optB88-vdW run on CaCuGeSi₂ in I4mm, #107 finished: cell volume = 180.7 Å³, number of formula units Z = 2
rev-vdW-DF2 run on Cl₂HfS₂ in C2/m, #12 finished: cell volume = 453.1 Å³, number of formula units Z = 4
rev-vdW-DF2 run on Ge₃S₄Te₂ in P3m1, #156 finished: cell volume (Z = 1) = 200.3 Å³, volume per atom = 22.25 Å³
HSE06+D3 run on BiLaO₂Te in Cmcm, #63 finished: cell volume = 402.2 Å³, number of atoms in the cell = 20
PBEsol run on Pd in Fm-3m, #225 finished: cell volume (4 atoms) = 58.24 Å³, volume per atom = 14.56 Å³
rev-vdW-DF2 run on O₁₂Re₃W in Pmm2, #25 finished: cell volume = 199.8 Å³, number of formula units Z = 1
SevenNet-0 (machine-learned potential) run on Fe₂MnPt in P3m1, #156 finished: cell volume (4 atoms) = 51.40 Å³
r2SCAN run on InO₄Ru in P2₁/c, #14 finished: cell volume (12 atoms) = 140.6 Å³